DFT results

With r2SCAN+rVV10, we obtain for C14H12N2NiO4 [P21/c] an electron effective mass along b of 34 mₑ.